Calculated properties

## CsZnSb (P63/mmc)
r2SCAN+rVV10 results
density: 4.97 g/cm³
energy above competing phases: -80 meV/atom
cohesive energy: 2.26 eV/atom